{"compound": "CrPS4", "space_group": "C2/m", "method": "r²SCAN+rVV10", "mean on site force constant (Cr) [N/m]": 198, "mean on site force constant (P) [N/m]": 357, "mean on site force constant (S) [N/m]": 167}
{"compound": "La2Ru3Ir", "space_group": "R-3m", "method": "r2SCAN meta-GGA", "resistivity times mean free path along worst axis [×10⁻¹⁶ Ω m²]": 17.7}
{"compound": "Pt5PdSe12", "space_group": "C2/m", "method": "r²SCAN+D3(BJ)", "density of states within about 0.4 eV of the Fermi level [states/eV per atom]": 0.198}
{"compound": "Ba3CuTa2O9", "space_group": "C2/m", "method": "r²SCAN shifted to the HSE06 gap", "refractive index at long wavelengths": 2.00, "electronic permittivity": 4.02, "refractive index at 589 nm": 2.04, "birefringence at long wavelengths": 0.032, "birefringence at 589 nm": 0.035, "Abbe number": 39}
{"compound": "beta-WSi2", "method": "r2SCAN meta-GGA", "lattice thermal conductivity along a at 300 K by the Boltzmann equation in r2SCAN [W/(m K)]": 12.61, "lattice thermal conductivity along b at 300 K by the Boltzmann equation in r2SCAN [W/(m K)]": 12.61, "lattice thermal conductivity along c at 300 K by the Boltzmann equation in r2SCAN [W/(m K)]": 17.89, "free path beyond which half of the heat is carried at 300 K by the Boltzmann equation in r2SCAN [nm]": 72.6, "mean lattice thermal conductivity with one isotope of each element at 300 K by the Boltzmann equation in r2SCAN [W/(m K)]": 14.61, "share of the heat-carrying phonons' scattering that is by four-phonon collisions at 300 K by the Boltzmann equation in r2SCAN [%]": 1.8, "measured": "WSi2 (I4/mmm): thermal conductivity = 47.7 W/(m K) (293 K); WSi2 (tetragonal, I4/mmm): thermal conductivity = 45 W/(m K)"}
{"compound": "CuAu2NbTeSe3", "space_group": "Cm", "system": "temperature: 600, bands: hse06, carriers: electrons, doping: 19", "method": "perturbation theory (r²SCAN)", "electronic permittivity, as AMSET was given it": 8.0}
{"compound": "BiCd2SbO6", "space_group": "R3", "method": "r2SCAN meta-GGA", "remark": "without LO-TO splitting", "highest zone-center phonon [cm⁻¹]": 659}
{"compound": "MgCuAs", "system": "(11-20) film, about 8 Å thick, orientation given in the ordered crystal's axes, with mercury in place of the outermost magnesium", "method": "DFT (PBEsol)", "calculated smallest direct gap [eV]": 0.208}
{"compound": "CaSi2B2O8", "space_group": "P-1", "system": "at 600 K", "method": "r2SCAN meta-GGA", "lattice thermal conductivity within one 100 nm grain (a) [W/(m K)]": 3.0, "lattice thermal conductivity within one 100 nm grain (b) [W/(m K)]": 2.8, "lattice thermal conductivity within one 100 nm grain (c) [W/(m K)]": 2.9}
{"compound": "NaNbO3", "space_group": "R3c", "system": "at 300 K", "method": "r2SCAN meta-GGA", "frequency below which heat is carried in 100 nm grains (50%) [cm-1]": 106, "frequency below which heat is carried in 100 nm grains (90%) [cm-1]": 347}
{"compound": "Ca2MgGa7", "space_group": "P-4m2", "method": "r2SCAN meta-GGA", "absorption of a small sphere in water (400 to 700 nm) [μm²/μm³]": 9.8, "absorption of a small sphere in water (700 to 1350 nm) [μm²/μm³]": 5.1}
{"compound": "LiNbO3-type ZnGeO3", "space_group": "R3c", "method": "r²SCAN with HSE06 band edges", "p type limit above valence band [eV]": 1.80, "n type limit below conduction band [eV]": -0.12}
{"compound": "LaMg4Rh2", "space_group": "P4_2/mnm", "method": "r2SCAN meta-GGA", "remark": "metallic, and in good metals electrons carry most of the heat", "bulk over shear modulus": 2.87, "longitudinal sound speed [km/s]": 4.44, "transverse sound speed [km/s]": 2.16, "mean sound speed [km/s]": 2.43, "Debye temperature [K]": 265, "minimum lattice thermal conductivity [W/(m K)]": 0.65}
{"compound": "BaTc2O8", "space_group": "C2/m", "method": "r2SCAN meta-GGA", "field gradient Vzz (Ba) [×10²¹ V/m²]": -11.9, "field gradient's asymmetry (Ba)": 0.55, "quadrupole coupling size (Ba) [MHz]": 68.2, "highest NQR line (Ba) [MHz]": 35.8, "field gradient Vzz (Tc) [×10²¹ V/m²]": -4.23, "field gradient's asymmetry (Tc)": 0.54}
{"compound": "Ho2ZnS4 (110)", "space_group": "Pnma", "system": "terminated by 2 S over ZnS2, from the bulk band edges", "method": "r2SCAN meta-GGA", "remark": "4f levels left out", "surface ionization energy [eV]": 6.70}
{"compound": "TiFeIrIn (111)", "space_group": "F-43m", "system": "terminated by a half layer of Fe over In", "method": "r2SCAN meta-GGA", "work function [eV]": 4.06}